Simulation summary

LaY3S6 (P2_1/m) by r2SCAN -> average second-order on-site IFC of La atoms 112 N/m, average second-order on-site IFC of Y atoms 134 N/m, average second-order on-site IFC of S atoms 104 N/m